## Mg3Ga8Al3 (Immm, #71)
r2SCAN results
energy above the convex hull: 68 meV/atom
E_coh per atom: 2.79 eV per atom
N(E_F): 0.35 per eV per atom
unrenormalised electronic heat capacity coefficient: 11.5 mJ/(mol K²)
mass density: 4.67 g/cm³

## CaCuZn (Imm2, #44)
r2SCAN results
energy above the convex hull: 18 meV/atom
E_coh per atom: 2.69 eV per atom
N(E_F): 0.51 per eV per atom
unrenormalised electronic heat capacity coefficient: 3.57 mJ/(mol K²)
mass density: 4.82 g/cm³

## WNi4P16 (C2/c, #15)
r2SCAN results
energy above the convex hull: 12 meV/atom
E_coh per atom: 4.16 eV per atom
N(E_F): 0.39 per eV per atom
unrenormalised electronic heat capacity coefficient: 19.1 mJ/(mol K²)
mass density: 4.99 g/cm³
formation energy per atom including spin-orbit coupling: -0.309 eV per atom

## NbFeIr2 (P4/mmm, #123)
r2SCAN results
energy above the convex hull: 36 meV/atom
E_coh per atom: 6.79 eV per atom
N(E_F): 0.44 per eV per atom
unrenormalised electronic heat capacity coefficient: 4.12 mJ/(mol K²)
mass density: 15.31 g/cm³
formation energy per atom including spin-orbit coupling: -0.451 eV per atom

## HfTiCoNi (F-43m)
r2SCAN results
energy above the convex hull: 112 meV/atom
E_coh per atom: 5.45 eV per atom
N(E_F): 0.76 per eV per atom
unrenormalised electronic heat capacity coefficient: 7.20 mJ/(mol K²)
mass density: 9.73 g/cm³
formation energy per atom including spin-orbit coupling: -0.349 eV per atom

## Sc8CTe3Se3 (R-3m, #166)
r2SCAN results
energy above the convex hull: 80 meV/atom
E_coh per atom: 4.95 eV per atom
N(E_F): 0.53 per eV per atom
unrenormalised electronic heat capacity coefficient: 18.9 mJ/(mol K²)
mass density: 4.71 g/cm³
formation energy per atom including spin-orbit coupling: -1.334 eV per atom

## Pd8Si2Se (C2/m, #12)
r2SCAN results
energy above the convex hull: 25 meV/atom
E_coh per atom: 4.55 eV per atom
N(E_F): 0.32 per eV per atom
unrenormalised electronic heat capacity coefficient: 8.4 mJ/(mol K²)
mass density: 9.91 g/cm³

## Gd2CI (P6_3/mmc, #194)
r2SCAN results
energy above the convex hull: 0.0 meV/atom
E_coh per atom: 5.13 eV per atom
N(E_F): 0.26 per eV per atom
unrenormalised electronic heat capacity coefficient: 2.44 mJ/(mol K²)
mass density: 7.98 g/cm³
formation energy per atom including spin-orbit coupling: -0.897 eV per atom

## ordered AgSn0.5Ge0.5Te2 (Fmm2, #42)
r2SCAN+rVV10 results
energy above the convex hull: 73 meV/atom
E_coh per atom: 3.05 eV per atom
N(E_F): 0.01 per eV per atom
unrenormalised electronic heat capacity coefficient: 0.08 mJ/(mol K²)
mass density: 6.01 g/cm³
formation energy per atom including spin-orbit coupling: -0.057 eV per atom

## LaScAs2 (R-3m, #166)
r2SCAN results
energy above the convex hull: 56 meV/atom
E_coh per atom: 5.08 eV per atom
N(E_F): 0.09 per eV per atom
unrenormalised electronic heat capacity coefficient: 0.84 mJ/(mol K²)
mass density: 5.55 g/cm³

## Ba2IrZn (Amm2, #38)
r2SCAN results
energy above the convex hull: 75 meV/atom
E_coh per atom: 3.42 eV per atom
N(E_F): 0.62 per eV per atom
unrenormalised electronic heat capacity coefficient: 5.88 mJ/(mol K²)
mass density: 6.99 g/cm³
formation energy per atom including spin-orbit coupling: -0.230 eV per atom

## Co7Pt3 (C2/m)
r2SCAN results
energy above the convex hull: 41 meV/atom
E_coh per atom: 5.09 eV per atom
N(E_F): 0.70 per eV per atom
unrenormalised electronic heat capacity coefficient: 16.4 mJ/(mol K²)
mass density: 13.32 g/cm³
formation energy per atom including spin-orbit coupling: -0.075 eV per atom